{"compound": "P4mm BaTiO3(110) on F-43m GaAs(110)", "method": "r2SCAN+rVV10", "separation work [J m-2]": 1.16, "minimum distance across the interface d_min [Å]": 1.95, "dipole potential step across the interface [eV]": -1.54}
{"compound": "K2PdS2", "system": "(100) film, about 9 Å thick, with Rb for the outermost K", "method": "DFT (PBEsol)", "DOS near E_F (about ±0.2 eV) [states/eV per atom]": 0.176}
{"compound": "monoclinic Mg2MnN2 (magnesium manganese nitride)", "space_group": "C2/m, monoclinic", "method": "HSE06 hybrid DFT", "computed smallest direct band-gap energy E_g,dir [eV]": 1.21}
{"compound": "CeNbO4", "space_group": "I41/a", "method": "r2SCAN+U", "hull distance [meV per atom]": 0.0, "density [g cm⁻³]": 5.94}
{"compound": "trigonal FrKCuAuTe2", "space_group": "P3m1, trigonal", "method": "r2SCAN meta-GGA", "atomic volume [Å3/atom]": 33.5}
{"compound": "triclinic Ac5Np2O12 (actinium neptunium oxide)", "space_group": "P1, triclinic", "method": "r2SCAN+U", "6d orbital population per Ac atom (occupied states)": 1.0, "occupied Ac 6d band centre relative to the VBM [eV]": -2.99, "5f orbital population per Ac atom (occupied states)": 0.4, "occupied Ac 5f band centre relative to the VBM [eV]": -2.44, "6d orbital population per Np atom (occupied states)": 1.5, "occupied Np 6d band centre relative to the VBM [eV]": -4.15}
{"compound": "hexagonal BaPdTe (barium palladium telluride)", "space_group": "P63/mmc, hexagonal", "system": "neutral point defect V_Te, 24-atom simulation cell", "method": "r2SCAN meta-GGA", "mean radial shift ⟨Δr⟩ of the defect's first neighbours (negative if inward) [Å]": 0.145, "largest displacement magnitude among host-lattice atoms [Å]": 0.145}
{"compound": "monoclinic Ca5Si2N6", "space_group": "C2/m, monoclinic", "system": "at a temperature of 300 K", "method": "r2SCAN meta-GGA", "lattice thermal conductivity along the a axis within a single 100 nm grain [W/(m·K)]": 2.2, "phonon thermal conductivity in the b direction inside one 100 nm grain [W/(m·K)]": 1.5, "lattice thermal conductivity along the c axis within a single 100 nm grain [W/(m·K)]": 1.8}